Crystal  Symmetry  Theory  Conventional cell volume [Å³]  Number of atoms in the cell  Volume per atom [Å³]
tetragonal Ga₂AlPAs₂  I-4m2, No. 119  GFN1-xTB (tight binding)  272.0  12  22.67